DFT results

r2SCAN meta-GGA gives NbFe₄Zn (F4̄3m, No. 216) (remark: metallic, and in good metals electrons carry most of the heat) a Pugh ratio (K/G) of 1.78, a speed of sound (longitudinal) of 5.87 km s⁻¹, a shear wave velocity of 3.33 km s⁻¹, a mean sound velocity vm of 3.70 km s⁻¹, a Debye temp. of 470 K and a glass limit of κ_lat of 1.3 W/m·K.
r2SCAN meta-GGA gives Ti₂MnNiPd₂Al₂ (P4̄m2, No. 115) (remark: metallic, and in good metals electrons carry most of the heat) a Pugh ratio (K/G) of 2.30, a speed of sound (longitudinal) of 6.29 km s⁻¹, a shear wave velocity of 3.30 km s⁻¹, a mean sound velocity vm of 3.69 km s⁻¹, a Debye temp. of 460 K and a glass limit of κ_lat of 1.3 W/m·K.
r²SCAN+rVV10 predicts that MgTe (R3m, No. 160) has a Pugh ratio (K/G) of 3.01, a speed of sound (longitudinal) of 3.84 km s⁻¹, a shear wave velocity of 1.84 km s⁻¹, a mean sound velocity vm of 2.07 km s⁻¹, a Debye temp. of 191 K and a glass limit of κ_lat of 0.40 W/m·K.
r2SCAN meta-GGA gives RhTi₃S₆ (R3̄, No. 148) (remark: metallic, and in good metals electrons carry most of the heat) a Pugh ratio (K/G) of 1.47, a speed of sound (longitudinal) of 6.28 km s⁻¹, a shear wave velocity of 3.75 km s⁻¹, a mean sound velocity vm of 4.15 km s⁻¹, a Debye temp. of 478 K and a glass limit of κ_lat of 1.1 W/m·K.
r2SCAN meta-GGA gives Pd₄Te (Fdd2, No. 43) (remark: metallic, and in good metals electrons carry most of the heat) a Pugh ratio (K/G) of 6.29, a speed of sound (longitudinal) of 3.86 km s⁻¹, a shear wave velocity of 1.40 km s⁻¹, a mean sound velocity vm of 1.59 km s⁻¹, a Debye temp. of 185 K and a glass limit of κ_lat of 0.57 W/m·K.
r2SCAN meta-GGA gives Na₂AsH (I4mm, No. 107) a Pugh ratio (K/G) of 1.83, a speed of sound (longitudinal) of 3.95 km s⁻¹, a shear wave velocity of 2.22 km s⁻¹, a mean sound velocity vm of 2.47 km s⁻¹, a Debye temp. of 264 K and a glass limit of κ_lat of 0.60 W/m·K.
r²SCAN+rVV10 gives V2SeS3 (Pm) a Pugh ratio (K/G) of 1.71, a speed of sound (longitudinal) of 4.24 km s⁻¹, a shear wave velocity of 2.43 km s⁻¹, a mean sound velocity vm of 2.70 km s⁻¹, a Debye temp. of 305 K and a glass limit of κ_lat of 0.73 W/m·K.
r²SCAN+rVV10 predicts that C₈H₄Br₆ (C2/c, No. 15) has a Pugh ratio (K/G) of 2.41, a speed of sound (longitudinal) of 2.43 km s⁻¹, a shear wave velocity of 1.26 km s⁻¹, a mean sound velocity vm of 1.41 km s⁻¹, a Debye temp. of 163 K and a glass limit of κ_lat of 0.42 W/m·K.
r2SCAN meta-GGA predicts that YMg₄Ag (Pmma, No. 51) (remark: metallic, and in good metals electrons carry most of the heat) has a Pugh ratio (K/G) of 2.51, a speed of sound (longitudinal) of 4.66 km s⁻¹, a shear wave velocity of 2.38 km s⁻¹, a mean sound velocity vm of 2.66 km s⁻¹, a Debye temp. of 278 K and a glass limit of κ_lat of 0.64 W/m·K.
r2SCAN meta-GGA predicts that FeCo4Ga (C2/m) (remark: metallic, and in good metals electrons carry most of the heat) has a Pugh ratio (K/G) of 2.10, a speed of sound (longitudinal) of 5.83 km s⁻¹, a shear wave velocity of 3.14 km s⁻¹, a mean sound velocity vm of 3.51 km s⁻¹, a Debye temp. of 463 K and a glass limit of κ_lat of 1.3 W/m·K.
r2SCAN meta-GGA gives Y₄CuGa₃ (P4/mmm, No. 123) (remark: metallic, and in good metals electrons carry most of the heat) a Pugh ratio (K/G) of 1.78, a speed of sound (longitudinal) of 4.64 km s⁻¹, a shear wave velocity of 2.63 km s⁻¹, a mean sound velocity vm of 2.92 km s⁻¹, a Debye temp. of 309 K and a glass limit of κ_lat of 0.69 W/m·K.
r²SCAN+rVV10 predicts that Ba2YMnS5 (Cmc21) has a Pugh ratio (K/G) of 2.00, a speed of sound (longitudinal) of 4.27 km s⁻¹, a shear wave velocity of 2.34 km s⁻¹, a mean sound velocity vm of 2.61 km s⁻¹, a Debye temp. of 263 K and a glass limit of κ_lat of 0.57 W/m·K.